Calculated properties

hexagonal LaRh3Ge2 (lanthanum rhodium germanide) [No. 191]; DFT (r2SCAN); interband ε2 at 0.5 eV 38; interband ε2 at 0.75 eV 42; interband ε2 at 1 eV 32; interband ε2 at 1.25 eV 24; interband ε2 at 1.5 eV 19; interband ε2 at 2 eV 22